First-principles data

[DFT-r2SCAN] Y3NiRh2 (#164): single-crystal elastic constant C11 = 156 GPa, single-crystal elastic constant C12 = 77.4 GPa, single-crystal elastic constant C13 = 80.1 GPa, single-crystal elastic constant C33 = 154 GPa, single-crystal elastic constant C44 = 38.9 GPa
[DFT-r2SCAN] Mg2Pt9Ge (#123): unscreened plasma energy of the conduction electrons = 4.46 eV, lowest bare plasma energy over all polarisations = 3.85 eV, lowest plasmon energy = 20.23 eV, solar absorptance αs (opaque) = 38 %, T_lum (film thickness 10 nm) = 12 %, spectral extent of optical hyperbolicity = 0.00 eV
[DFT-r2SCAN] YAgS2 (#156): nearest-neighbour Ag–S distance = 2.47 Å, nearest-neighbour Y–S distance = 2.70 Å
[r²SCAN+rVV10] NaPbBiS3 (#11): energy above hull (E_hull) = 12 meV/atom, cohesive energy per atom = 3.48 eV atom⁻¹, density ρ = 6.04 g cm⁻³, E_form (SOC) = -0.711 eV atom⁻¹
[HSE06+BSE] LiNbCoAl (#216), -1.6% uniaxial deformation along [110]: median photon energy of the optical transitions = 2.605 eV
[DFT-r2SCAN] V2CrNiIr2Al2 (#115): 3d orbital population per V atom (occupied states) = 3.8, centroid of the occupied V 3d PDOS (EF = 0) = -2.69 eV, 3d orbital population per Cr atom (occupied states) = 5.3, centroid of the occupied Cr 3d PDOS (EF = 0) = -2.11 eV, 3d orbital population per Ni atom (occupied states) = 8.8, centroid of the occupied Ni 3d PDOS (EF = 0) = -2.54 eV
[r²SCAN+rVV10] P-6m2 WC(10-10)/I4/mmm Sr2TiO4(001) (remark: this method failed a lab check: work of separation): W_sep = 0.70 J/m²
[DFT-r2SCAN] copper(II) arsenate (#2), neutral Cu vacancy (V_Cu), lattice site 1a (0 0 0), μ_Cu at the Cu-rich limit: formation energy = 3.61 eV
[DFT-r2SCAN] AgBi2RuO8 (#65): electric field gradient Vzz at Ru = -5.11 ×10²¹ V/m², EFG asymmetry parameter η at the Ru site = 0.67, modulus of the ruthenium nuclear quadrupole coupling e²Qq/h = 56.9 MHz, highest-frequency Ru NQR line = 15.9 MHz
[r²SCAN+rVV10] BaW4N5 (P4/mmm): net spin moment = 0.00 μ_B/atom
[r²SCAN+rVV10] BiAlSe2 (#15): single-crystal elastic constant C11 = 212 GPa, single-crystal elastic constant C12 = 20.9 GPa, single-crystal elastic constant C13 = 25.9 GPa, single-crystal elastic constant C22 = 111 GPa, single-crystal elastic constant C23 = 40.0 GPa, single-crystal elastic constant C33 = 111 GPa
[PBEsol + spin-orbit coupling] Nb4AuIn (#65): a-axis plasma energy = 5.6 eV, Drude plasma frequency along b = 3.7 eV, c-axis plasma frequency = 5.1 eV
[DFT-r2SCAN] LiCu2SbS4 (#121): specific heat cv at 298 K = 0.469 kJ/(kg K)
[DFT-r2SCAN] RbCrIO6 (C2): Weiss temperature = -35 K
[DFT-r2SCAN] Cr2Ni3Rh3 (#47): PDOS(EF) of chromium 3d orbitals per eV per atom of Cr = 0.96, PDOS(EF) of nickel 3d orbitals per eV per atom of Ni = 0.86, PDOS(EF) of rhodium 4d orbitals per eV per atom of Rh = 0.66
[r²SCAN+rVV10] K2HgSnSe4 (I-42m): energy above hull (E_hull) = 0.0 meV/atom, cohesive energy per atom = 2.99 eV atom⁻¹, density ρ = 5.28 g cm⁻³, E_form (SOC) = -0.879 eV atom⁻¹ [experimental value: K2HgSnSe4 (tetragonal): density = 5.237 g/cm³ (X-ray density)]